vacancy-ordered double perovskite Rb2TeBr6 (space group Fm-3m) by DFT-PBE => cell volume V (36 atoms) 1369 Å³, volume per atom 38.04 Å³
trigonal Ni<sub>9</sub>O<sub>8</sub>(O<sub>2</sub>) (space group P-3m1) by r²SCAN+U => unit-cell volume 174.6 Å³, number of formula units Z 1
rhombohedral W<sub>3</sub>Mo (space group R-3m) by DFT-PBEsol => volume of the unit cell (hexagonal axes) 187.6 Å³, number of atoms in the cell 12, volume per atom 15.64 Å³
monoclinic HfWO<sub>5</sub> (space group Cc) by DFT-PBE => volume of the conventional unit cell (28 atoms) 356.3 Å³, volume per atom 12.73 Å³
Ba2CuReN4 (space group P21/m) by DFT (r2SCAN) => volume of the conventional unit cell (Z = 2) 279.2 Å³, volume per atom 17.45 Å³
orthorhombic AlGa<sub>2</sub>NAs<sub>2</sub> (space group Imm2) by GAM => volume of the conventional unit cell (Z = 2) 232.2 Å³, volume per atom 19.35 Å³
BePbSb2 (space group I-42d) by DFT-PBEsol => volume of the conventional unit cell (Z = 4) 459.5 Å³
orthorhombic MoHfTaC<sub>3</sub> (space group Imm2) by MS-B86bl => volume of the unit cell (Z = 2) 134.4 Å³
cubic MgNbCu<sub>4</sub> (space group F-43m) by DFT (LDA) => conventional cell volume 311.9 Å³, number of formula units Z 4
rhombohedral Lu<sub>2</sub>PbCl<sub>2</sub> (space group R-3m) by optB88-vdW => conventional cell volume (hexagonal axes) 412.0 Å³, number of formula units Z 3, volume per atom 27.47 Å³
TeO3 (space group P6322) by TM => cell volume V 87.78 Å³, number of atoms in the cell 8
tetragonal HfWNbC<sub>3</sub> (space group I4mm) by DFT (LDA) => unit cell volume 131.6 Å³, number of atoms in the cell 12, volume per atom 10.97 Å³
monoclinic YScHfO<sub>5</sub> (space group Cc) by DFT (r2SCAN) => conventional cell volume 414.1 Å³, number of atoms in the cell 32
La2NiSiS6 (space group P4/mmm) by DFT-PBEsol => cell volume V 185.4 Å³, number of atoms in the cell 10, volume per atom 18.54 Å³
rhombohedral Zn<sub>4</sub>S<sub>3</sub>Te (space group R3m) by Hartree-Fock => volume of the unit cell (hexagonal axes) 580.2 Å³, number of formula units Z 3
tetragonal LaRh<sub>2</sub>Zn<sub>2</sub>B (space group P4/mmm) by hybrid DFT (HSE06) => conventional cell volume 98.48 Å³, number of formula units Z 1
ZnSiO3 (space group R3c) by DFT-PBEsol => volume of the conventional unit cell (hexagonal axes) 253.2 Å³, number of formula units Z 6
BiSiSe3 (space group R-3) by r²SCAN+rVV10 => conventional cell volume (hexagonal axes, Z = 6) 822.0 Å³, volume per atom 27.40 Å³
orthorhombic Sr<sub>2</sub>SiO<sub>4</sub> (space group Fddd) by hybrid DFT (HSE06) => cell volume 847.1 Å³, number of atoms in the cell 56, volume per atom 15.13 Å³
tetragonal BaPbTi<sub>2</sub>O<sub>6</sub> (space group I4mm) by r²SCAN+rVV10 => conventional cell volume 254.0 Å³, number of formula units Z 2
monoclinic Sr<sub>3</sub>Sb<sub>2</sub>O<sub>2</sub>Te<sub>4</sub> (space group C2/m) by r²SCAN+rVV10 => unit cell volume 636.9 Å³, number of formula units Z 2
NbAs (space group I41md) by HSEsol => unit-cell volume (Z = 4) 135.3 Å³, volume per atom 16.91 Å³
tetragonal Eu<sub>2</sub>CdZn (space group P4/mmm) by r²SCAN+rVV10 => unit cell volume 107.9 Å³, number of atoms in the cell 4
BaRuP (space group P4/nmm) by r²SCAN+SOC => cell volume 164.6 Å³, number of formula units Z 2